First-principles data

- EuCu2 [#74]: r2SCAN meta-GGA bare intraband plasma frequency ħω_p 3.68 eV, lowest principal unscreened plasma frequency 3.41 eV, lowest plasmon energy 11.68 eV, Q_LSP (−ε′/ε″) at 633 nm 0.42, absorptance averaged over the solar spectrum in the opaque limit 39 %, visible light transmittance of a 10 nm film 30 %
- Zr2Pt3Si4 [#64]: r2SCAN meta-GGA bare intraband plasma frequency ħω_p 2.69 eV, lowest principal unscreened plasma frequency 1.86 eV, lowest plasmon energy 20.03 eV, absorptance averaged over the solar spectrum in the opaque limit 48 %, visible light transmittance of a 10 nm film 22 %, width of the hyperbolic frequency range 0.00 eV
- Y5SnS4 [#87]: r2SCAN meta-GGA bare intraband plasma frequency ħω_p 4.44 eV, lowest principal unscreened plasma frequency 4.25 eV, lowest plasmon energy 17.21 eV, absorptance averaged over the solar spectrum in the opaque limit 50 %, visible light transmittance of a 10 nm film 55 %, width of the hyperbolic frequency range 0.00 eV
- Ca2IrCu [Amm2]: r2SCAN meta-GGA bare intraband plasma frequency ħω_p 2.18 eV, lowest principal unscreened plasma frequency 1.81 eV, lowest plasmon energy 6.63 eV, Q_LSP (−ε′/ε″) at 633 nm 0.14, absorptance averaged over the solar spectrum in the opaque limit 49 %, visible light transmittance of a 10 nm film 34 %
- MgAuAl [P-62m]: r2SCAN meta-GGA bare intraband plasma frequency ħω_p 6.19 eV, lowest plasmon energy 12.33 eV, Q_LSP (−ε′/ε″) at 633 nm 1.6, absorptance averaged over the solar spectrum in the opaque limit 21 %, visible light transmittance of a 10 nm film 28 %, width of the hyperbolic frequency range 0.00 eV
- Pd8ZnSi2 [#12]: r2SCAN meta-GGA bare intraband plasma frequency ħω_p 4.86 eV, lowest principal unscreened plasma frequency 4.67 eV, Q_LSP (−ε′/ε″) at 633 nm 0.24, absorptance averaged over the solar spectrum in the opaque limit 37 %, visible light transmittance of a 10 nm film 28 %, width of the hyperbolic frequency range 0.00 eV
- YPt4ZnAl2 [R-3m]: r2SCAN meta-GGA bare intraband plasma frequency ħω_p 5.30 eV, lowest principal unscreened plasma frequency 3.56 eV, lowest plasmon energy 17.06 eV, Q_LSP (−ε′/ε″) at 633 nm 0.54, absorptance averaged over the solar spectrum in the opaque limit 34 %, visible light transmittance of a 10 nm film 23 %
- MgPd4Pt2 [C2/m]: r2SCAN meta-GGA bare intraband plasma frequency ħω_p 3.58 eV, lowest principal unscreened plasma frequency 3.25 eV, lowest plasmon energy 22.76 eV, Q_LSP (−ε′/ε″) at 633 nm 0.79, absorptance averaged over the solar spectrum in the opaque limit 28 %, visible light transmittance of a 10 nm film 21 %
- Au5In4Sn [#87]: r2SCAN meta-GGA bare intraband plasma frequency ħω_p 7.91 eV, lowest plasmon energy 9.81 eV, Q_LSP (−ε′/ε″) at 633 nm 1.5, absorptance averaged over the solar spectrum in the opaque limit 15 %, visible light transmittance of a 10 nm film 17 %, width of the hyperbolic frequency range 0.00 eV
- MoRh [#123]: r2SCAN meta-GGA bare intraband plasma frequency ħω_p 7.49 eV, lowest principal unscreened plasma frequency 7.11 eV, lowest plasmon energy 10.00 eV, Q_LSP (−ε′/ε″) at 633 nm 0.10, absorptance averaged over the solar spectrum in the opaque limit 31 %, visible light transmittance of a 10 nm film 9 %
- Zr2As [#62]: r2SCAN meta-GGA bare intraband plasma frequency ħω_p 2.62 eV, lowest principal unscreened plasma frequency 2.28 eV, lowest plasmon energy 18.30 eV, absorptance averaged over the solar spectrum in the opaque limit 46 %, visible light transmittance of a 10 nm film 27 %, width of the hyperbolic frequency range 0.00 eV
- MgAg2Al [#123]: r2SCAN meta-GGA bare intraband plasma frequency ħω_p 7.45 eV, lowest principal unscreened plasma frequency 7.11 eV, lowest plasmon energy 9.05 eV, Q_LSP (−ε′/ε″) at 633 nm 0.42, absorptance averaged over the solar spectrum in the opaque limit 28 %, visible light transmittance of a 10 nm film 16 %
- CaPtBr5 [#15]: r2SCAN+rVV10 bare intraband plasma frequency ħω_p 2.52 eV, lowest principal unscreened plasma frequency 0.09 eV, lowest plasmon energy 2.75 eV, width Δ(ħω) of the transparency band above the plasmon 2.37 eV, absorptance averaged over the solar spectrum in the opaque limit 65 %, visible light transmittance of a 10 nm film 78 %
- CaPd9In2 [#123]: r2SCAN meta-GGA bare intraband plasma frequency ħω_p 3.86 eV, lowest principal unscreened plasma frequency 3.51 eV, Q_LSP (−ε′/ε″) at 633 nm 0.17, absorptance averaged over the solar spectrum in the opaque limit 38 %, visible light transmittance of a 10 nm film 22 %, width of the hyperbolic frequency range 0.00 eV
- Ni2NbGa [#194]: r2SCAN meta-GGA bare intraband plasma frequency ħω_p 2.56 eV, lowest principal unscreened plasma frequency 2.01 eV, lowest plasmon energy 15.65 eV, absorptance averaged over the solar spectrum in the opaque limit 46 %, visible light transmittance of a 10 nm film 12 %, width of the hyperbolic frequency range 0.00 eV
- Ca4YPd5 [#123]: r2SCAN meta-GGA bare intraband plasma frequency ħω_p 4.66 eV, lowest principal unscreened plasma frequency 4.54 eV, lowest plasmon energy 9.79 eV, Q_LSP (−ε′/ε″) at 633 nm 1.3, absorptance averaged over the solar spectrum in the opaque limit 33 %, visible light transmittance of a 10 nm film 47 %
- BaScOsO6 [P312]: r2SCAN meta-GGA bare intraband plasma frequency ħω_p 0.55 eV, lowest principal unscreened plasma frequency 0.50 eV, lowest plasmon energy 4.08 eV, width Δ(ħω) of the transparency band above the plasmon 0.32 eV, absorptance averaged over the solar spectrum in the opaque limit 80 %, visible light transmittance of a 10 nm film 76 %
- Y6SnTe5 [#12]: r2SCAN+rVV10 bare intraband plasma frequency ħω_p 4.32 eV, lowest principal unscreened plasma frequency 4.03 eV, lowest plasmon energy 1.53 eV, width Δ(ħω) of the transparency band above the plasmon 0.00 eV, absorptance averaged over the solar spectrum in the opaque limit 54 %, visible light transmittance of a 10 nm film 51 %
- Cu6Zn3Ga2 [#12]: r2SCAN meta-GGA bare intraband plasma frequency ħω_p 6.07 eV, lowest principal unscreened plasma frequency 5.45 eV, lowest plasmon energy 13.65 eV, Q_LSP (−ε′/ε″) at 633 nm 0.70, absorptance averaged over the solar spectrum in the opaque limit 27 %, visible light transmittance of a 10 nm film 23 %
- BaPdSnSi2 [#107]: r2SCAN meta-GGA bare intraband plasma frequency ħω_p 5.11 eV, lowest principal unscreened plasma frequency 3.85 eV, lowest plasmon energy 12.83 eV, absorptance averaged over the solar spectrum in the opaque limit 42 %, visible light transmittance of a 10 nm film 24 %, width of the hyperbolic frequency range 0.00 eV
- Sc2ZrGa9 [#123]: r2SCAN meta-GGA bare intraband plasma frequency ħω_p 6.32 eV, lowest principal unscreened plasma frequency 6.26 eV, lowest plasmon energy 14.80 eV, Q_LSP (−ε′/ε″) at 633 nm 0.10, absorptance averaged over the solar spectrum in the opaque limit 32 %, visible light transmittance of a 10 nm film 13 %
- Fe2CoSn3 [#65]: r2SCAN meta-GGA bare intraband plasma frequency ħω_p 5.21 eV, lowest principal unscreened plasma frequency 4.78 eV, lowest plasmon energy 15.58 eV, Q_LSP (−ε′/ε″) at 633 nm 0.38, absorptance averaged over the solar spectrum in the opaque limit 38 %, visible light transmittance of a 10 nm film 32 %
- BaNi2Ge [Pmmn]: r2SCAN meta-GGA bare intraband plasma frequency ħω_p 3.49 eV, lowest principal unscreened plasma frequency 1.37 eV, lowest plasmon energy 11.43 eV, Q_LSP (−ε′/ε″) at 633 nm 0.11, absorptance averaged over the solar spectrum in the opaque limit 47 %, visible light transmittance of a 10 nm film 35 %
- YPd4ZnAl2 [#166]: r2SCAN meta-GGA bare intraband plasma frequency ħω_p 5.52 eV, lowest principal unscreened plasma frequency 4.49 eV, lowest plasmon energy 12.49 eV, Q_LSP (−ε′/ε″) at 633 nm 1.3, absorptance averaged over the solar spectrum in the opaque limit 29 %, visible light transmittance of a 10 nm film 41 %